- GaAuRhLa2 in P21/m: r²SCAN La 5d contribution to N(EF) in states per eV per La atom 0.87, La 4f contribution to N(EF) in states per eV per La atom 0.11, Rh 4d contribution to N(EF) in states per eV per Rh atom 0.34, Au 5d contribution to N(EF) in states per eV per Au atom 0.078, Ga 4s contribution to N(EF) in states per eV per Ga atom 0.044, Ga 4p contribution to N(EF) in states per eV per Ga atom 0.77
- CuAgZn in P4/nmm: r²SCAN Cu 3d contribution to N(EF) in states per eV per Cu atom 0.077, Ag 4d contribution to N(EF) in states per eV per Ag atom 0.036, Zn 3d contribution to N(EF) in states per eV per Zn atom 0.006
- TiCu4Zn in F-43m: r²SCAN Ti 3d contribution to N(EF) in states per eV per Ti atom 0.92, Cu 3d contribution to N(EF) in states per eV per Cu atom 0.055, Zn 3d contribution to N(EF) in states per eV per Zn atom 0.006
- ReSrO2N in Pmma: r²SCAN Sr 4d contribution to N(EF) in states per eV per Sr atom 0.036, Re 5d contribution to N(EF) in states per eV per Re atom 0.78, O 2p contribution to N(EF) in states per eV per O atom 0.14, N 2p contribution to N(EF) in states per eV per N atom 0.080
- GaIn6 in C2/m: r²SCAN In 5s contribution to N(EF) in states per eV per In atom 0.098, In 5p contribution to N(EF) in states per eV per In atom 0.35, Ga 4s contribution to N(EF) in states per eV per Ga atom 0.081, Ga 4p contribution to N(EF) in states per eV per Ga atom 0.37
- Al9Zn4Sc11 in Cmmm: r²SCAN Sc 3d contribution to N(EF) in states per eV per Sc atom 0.80, Zn 3d contribution to N(EF) in states per eV per Zn atom 0.018, Al 3p contribution to N(EF) in states per eV per Al atom 0.17
- Y4La5Ca in P4/mmm: r²SCAN Ca 3d contribution to N(EF) in states per eV per Ca atom 0.50, La 5d contribution to N(EF) in states per eV per La atom 0.91, La 4f contribution to N(EF) in states per eV per La atom 0.090, Y 4d contribution to N(EF) in states per eV per Y atom 0.73
- Ag3Pd3Mg2 in Pmmm: r²SCAN Pd 4d contribution to N(EF) in states per eV per Pd atom 0.11, Ag 4d contribution to N(EF) in states per eV per Ag atom 0.021
- Au12Pd3Mn in P4/mmm: r²SCAN Mn 3d contribution to N(EF) in states per eV per Mn atom 0.26, Pd 4d contribution to N(EF) in states per eV per Pd atom 0.24, Au 5d contribution to N(EF) in states per eV per Au atom 0.13
- Ga4ZnAg3Sr2 in P-4m2: r²SCAN Sr 4d contribution to N(EF) in states per eV per Sr atom 0.51, Ag 4d contribution to N(EF) in states per eV per Ag atom 0.069, Zn 3d contribution to N(EF) in states per eV per Zn atom 0.014, Ga 4s contribution to N(EF) in states per eV per Ga atom 0.048, Ga 4p contribution to N(EF) in states per eV per Ga atom 0.59
- Ir6MnTi5 in Immm: r²SCAN Ti 3d contribution to N(EF) in states per eV per Ti atom 0.77, Mn 3d contribution to N(EF) in states per eV per Mn atom 0.48, Ir 5d contribution to N(EF) in states per eV per Ir atom 0.23
- InCu2Sc6 in Immm: r²SCAN Sc 3d contribution to N(EF) in states per eV per Sc atom 0.73, Cu 3d contribution to N(EF) in states per eV per Cu atom 0.10, In 5s contribution to N(EF) in states per eV per In atom 0.020, In 5p contribution to N(EF) in states per eV per In atom 0.28
- HoCo3B2 in P6/mmm: r²SCAN Ho 5d contribution to N(EF) in states per eV per Ho atom 0.19, Co 3d contribution to N(EF) in states per eV per Co atom 0.40, B 2p contribution to N(EF) in states per eV per B atom 0.18
- MgLa3Ba3Te8 in R-3m: r2SCAN+rVV10 Ba 5d contribution to N(EF) in states per eV per Ba atom 0.46, La 5d contribution to N(EF) in states per eV per La atom 0.72, La 4f contribution to N(EF) in states per eV per La atom 0.056, Te 5s contribution to N(EF) in states per eV per Te atom 0.001, Te 5p contribution to N(EF) in states per eV per Te atom 0.023
- Al4NiMg in Pmma: r²SCAN Ni 3d contribution to N(EF) in states per eV per Ni atom 0.22, Al 3p contribution to N(EF) in states per eV per Al atom 0.19
- CaLaPdGe2 in C2/m: r²SCAN Ca 3d contribution to N(EF) in states per eV per Ca atom 0.26, La 5d contribution to N(EF) in states per eV per La atom 0.62, La 4f contribution to N(EF) in states per eV per La atom 0.053, Pd 4d contribution to N(EF) in states per eV per Pd atom 0.22, Ge 4s contribution to N(EF) in states per eV per Ge atom 0.011, Ge 4p contribution to N(EF) in states per eV per Ge atom 0.36